Crystal	Space group	Case	Method	Remark	Result
Co3Cu	R-3m	-	DFT (r2SCAN)	-	volume 11 Å³ per atom
Gd5Pb3	No. 193	-	DFT (r2SCAN)	-	computed band gap 0.0 eV
LaRuGe	P4/nmm	-	PBEsol+DMFT	-	largest lasting moment of a d shell in the paramagnet 0.057 μB; largest instantaneous moment of a d shell 1.484 μB; mass enhancement of the quasiparticles 1.055
ZnSc2O4	Fd-3m	-	DFT (r2SCAN)	-	highest phonon frequency 674 cm-1; highest longitudinal phonon frequency at gamma 674 cm-1; mean phonon frequency 356 cm-1; Debye temperature of the mean phonon frequency 683 K; widest phonon gap 26 cm-1; zero point energy 66.2 meV/atom
BaSrBiI	No. 160	-	HISS	-	computed smallest direct gap 1.918 eV; hole mass (harmonic mean over directions) 0.522 m_e; shear modulus (Hill average) 12.07 GPa; Young's modulus (Hill average) 30.42 GPa; elastic constant C11 41.81 GPa; elastic constant C12 14.26 GPa
ZrB12(100) contact on SbI3(0001)	-	-	r2SCAN+rVV10 with HSE06 band edges	this method failed a lab check: a barrier's change between two metals on one substrate	electron barrier 0.397 eV; hole barrier 1.79 eV
MnSnO3	No. 148	on the lattice of MgSnO3	rigid-ion Morse (force field)	-	lowest optical phonon at the zone centre (negative if imaginary) 169.2 cm⁻¹
BaNaSeF	No. 129	-	SevenNet-0 (machine-learned potential)	-	shear modulus (Hill average) 16.54 GPa; Young's modulus (Hill average) 43.08 GPa; elastic constant C11 73.93 GPa; elastic constant C12 20.99 GPa; elastic constant C13 24.89 GPa; elastic constant C33 44.58 GPa
NiAs2O4	No. 135	-	r2SCAN+U with independent particles and r2SCAN+U's gap, at long wavelengths	-	long-wave birefringence by independent particles 0.094; long-wave refractive index by independent particles 2.08
Tl3Ca2UTe6	No. 12	-	r2SCAN+rVV10	-	electrons per atom (filled shells, Tl 6s) 1.9; band centre from the valence band top (filled shells, Tl 6s) -4.59 eV; electrons per atom (filled shells, Tl 6p) 1.1; electrons per atom (filled shells, U 6d) 2.7; electrons per atom (filled shells, U 5f) 2.9; band centre from the valence band top (filled shells, U 5f) -0.84 eV
CsCaI3	No. 63	point defect Se_I (5-fold site), 1 in 18	DD-RSH-CAM	-	computed gap between filled and empty levels 3.332 eV; net spin moment of the cell 1 μB; largest spin moment on one atom 0.546 μB
La2In	No. 187	-	DFT (r2SCAN)	-	bulk modulus 41 GPa
Cu2SbAs	No. 38	-	DFT (r2SCAN)	-	shear modulus 21.8 GPa; Young's modulus 59.6 GPa; Poisson ratio 0.37; density 6.99 g/cm³; hydrostatic bulk modulus 73.7 GPa; universal anisotropy index 1.7
UTeCl9	P-1	-	r2SCAN+rVV10	-	energy above hull 0.0 meV/atom; cohesive energy 3.31 eV/atom; density 3.55 g/cm³; formation energy with spin-orbit coupling -1.465 eV/atom
Ba3Sn2Ge4	No. 12	-	DFT (r2SCAN)	-	volume 31 Å³ per atom
geikielite (MgTiO3)	-	point defect Pb_Mg, 1 in 8	hybrid DFT (HSE06)	-	lattice constant a 5.107 Å; lattice constant c 14.08 Å; mean distance from the doped site to its 6 nearest neighbours 2.396 Å; change in volume per atom 4.142 %
Ag2HgSiSe3Te(010) slab	No. 8	12.5 Å film	mBEEF	-	surface electron affinity 4.9 eV
Pd2Ni(100) slab	No. 139	4.1 Å film	PBEsol+DMFT	-	largest lasting moment of a d shell in the paramagnet 0.910 μB; largest instantaneous moment of a d shell 1.077 μB
GaN	-	point defect Si_Ga	hybrid DFT (HSE06)	shallow levels aren't counted	only stable charge 1 e
SiO2(001) (I-42d) deposited on GaP(100)	-	-	r2SCAN+rVV10	-	shortest distance across 1.67 Å
Sc4CoZnAlGa	No. 160	-	MVS	-	density of states within about 0.2 eV of the Fermi level 0.375 states/eV per atom; spin polarisation near the Fermi level 4.88 %; largest spin moment on one atom 1.765 μB
C10H14B2Cl4N2O4Pd	P-1	-	hybrid DFT (HSE06)	-	computed least direct gap 3.45 eV; computed band gap with spin-orbit coupling 3.26 eV
GdSiO	No. 12	-	SevenNet-0 (machine-learned potential)	-	shear modulus (Hill average) 28.93 GPa; Young's modulus (Hill average) 76.92 GPa; Poisson's ratio (Hill average) 0.330; longitudinal speed of sound in a polycrystal 4.244 km/s; transverse speed of sound in a polycrystal 2.140 km/s; elastic Debye temperature 274.4 K
VRu2Zn	No. 63	-	DFT (r2SCAN)	-	absorption of a small sphere in water (400 to 700 nm) 7.2 μm²/μm³; absorption of a small sphere in water (700 to 1350 nm) 2.3 μm²/μm³
Ca2B2O5	P21/c	electrons	HSE06+SOC	-	highest power factor over relaxation time (300 K) 3.0 ×10¹⁰ W/(m K² s); highest power factor over relaxation time (600 K) 8.6 ×10¹⁰ W/(m K² s); highest power factor over relaxation time (900 K) 15 ×10¹⁰ W/(m K² s)
AgTa2Re2O12	No. 5	-	DFT (r2SCAN)	-	volume 13 Å³ per atom
W2Mo5	No. 166	-	DFT (r2SCAN)	-	shear modulus 138 GPa; Young's modulus 356 GPa; Poisson ratio 0.29; density 12.8 g/cm³; hydrostatic bulk modulus 286 GPa; universal anisotropy index 0.16
CaPtO3(011)/hexagonal MoTe2(0001) heterointerface, lattice match 2	-	-	r2SCAN+rVV10 with HSE06 band edges	-	valence offset (film less substrate) -1.14 eV; conduction offset (film less substrate) 0.758 eV
Mn2Sn3O8	No. 12	-	r2SCAN+U	-	mean Bader charge (Mn) 1.55 e; mean Bader charge (Sn) 2.52 e; mean Bader charge (O) -1.33 e
In2NpBr4F2	No. 12	-	r2SCAN+rVV10	-	energy above hull 176 meV/atom; cohesive energy 3.83 eV/atom; density 5.38 g/cm³; formation energy with spin-orbit coupling -1.832 eV/atom
LaY4As5(100) slab	No. 12	11.9 Å film	BLYP	doubtful: the gap is so narrow that the bands may be crossed or inverted	computed band gap 0.0 eV
CaYIrRh3	No. 160	+2.4% shear strain between [0001] and [1-100]	DFT-PBEsol	-	lowest optical phonon at the zone centre (negative if imaginary) 84.66 cm⁻¹